First-principles data

kappa-AlF3 by r2SCAN meta-GGA (remark: has imaginary modes) => min. phonon freq. (imag. as negative) -58 1/cm, largest phonon frequency in the Brillouin zone 811 1/cm, frequency of the uppermost LO branch as q → 0 811 1/cm
spinel Mg2GeO4(111)/hexagonal Ba4Ta2O9(0001) by r2SCAN+rVV10 => work of separation 1.60 J/m2, shortest interfacial contact distance 2.04 Å, interface dipole 3.37 eV
AgHg6InSi4O4F24(221) surface (No. 1) by r2SCAN meta-GGA => specific surface energy 0.3 J/m2
SrAu2F8 (No. 97) by r2SCAN meta-GGA => average on-site force constant of Sr 112 N/m, average on-site force constant of Au 578 N/m, average on-site force constant of F 145 N/m
Hf4CN2 (No. 139) by PET-OMat-S (machine-learned potential) => mean atomic volume 14 Å³/atom
BaSnF4 (P4/nmm) by HSE06+D3 => theoretical bandgap energy 4.4 eV
BaAuBi (No. 194) by r2SCAN+rVV10 => mean net atomic charge of Ba from Bader analysis 1.35 e, mean net atomic charge of Au from Bader analysis -0.82 e, mean net atomic charge of Bi from Bader analysis -0.53 e
Sr6Te5Se (C2/m) by r2SCAN+D3(BJ)-ATM => heat of formation -2.1 eV atom⁻¹
BeZnSi2P4 (I-4), holes by HSE06 + SOC => 600 K Seebeck coefficient when doped to 1e+18 carriers per cubic centimeter 653 μV/K, 600 K Seebeck coefficient when doped to 1e+19 carriers per cubic centimeter 455 μV/K, 600 K Seebeck coefficient when doped to 1e+20 carriers per cubic centimeter 262 μV/K, 600 K Seebeck coefficient when doped to 1e+21 carriers per cubic centimeter 100 μV/K
BiCoO(PO4) (P21/c) by r2SCAN+U => effective mass m_n* for electrons 7° away from the c axis 30 m_0
Ni8GeSi7 (P-1), at 600 K by r2SCAN meta-GGA (remark: metallic, and in good metals electrons carry most of the heat; the lattice part leaves out scattering by electrons, so may be too high) => grain-interior phonon thermal conductivity parallel to a at 100 nm grain size 3.2 W/(m·K), grain-interior phonon thermal conductivity parallel to b at 100 nm grain size 3.1 W/(m·K), grain-interior phonon thermal conductivity parallel to c at 100 nm grain size 3.0 W/(m·K)
VIr7 (No. 225) by r2SCAN meta-GGA => magnetization M 0.1 μ_B/atom